Calculated properties

- BaMoS3 in No. 174: DFT (r2SCAN) density 3.95 g/cm³, energy above competing phases 68 meV/atom, cohesive energy 4.80 eV/atom
- Ce5Si3 in No. 193: r2SCAN+rVV10 density 6.07 g/cm³, energy above competing phases 41 meV/atom, cohesive energy 5.10 eV/atom, states at Fermi level 1.07 per eV per atom; vs lab value: Ce5Si3 (I4/mcm): density = 6.079 g/cm³ (X-ray)
- CrNiSi2 in Pnnm: DFT (r2SCAN) density 5.66 g/cm³, energy above competing phases 103 meV/atom, cohesive energy 4.64 eV/atom, states at Fermi level 0.49 per eV per atom
- rhombohedral bismuth triselenide: r2SCAN+rVV10 density 7.48 g/cm³, energy above competing phases -72 meV/atom, cohesive energy 3.08 eV/atom; vs lab value: density = 7.67 g/cm³, cohesive energy = 2.62 eV per atom (heats of formation)